Calculated properties

r²SCAN+rVV10 shifted to the HSE06 gap gives C8H20Br2N2 in P21/c a refractive index nb at 589 nm of 1.71, a 589 nm refractive index along an indicatrix axis inclined at 5° to a of 1.72 and a 589 nm index of refraction with vibration direction nearly normal to (001) of 1.72.

DFT (r2SCAN) predicts that hexagonal WC in P-6m2 (at 300 K) has a median heat-carrier MFP of 530 nm, a median heat-carrier speed of 3.3 km s⁻¹ and a median phonon scattering time for heat-carrying modes of 110 ps.

EV93 predicts that Ba2CaMoO6 in C2/m (remark: doubtful) has a CBM effective mass of 0.98 m0.

r²SCAN+U predicts that In2AlCrO6 in R3 (T = 300 K) has a median heat-carrier MFP of 120 nm, a median heat-carrier speed of 3.7 km s⁻¹ and a median phonon scattering time for heat-carrying modes of 27 ps.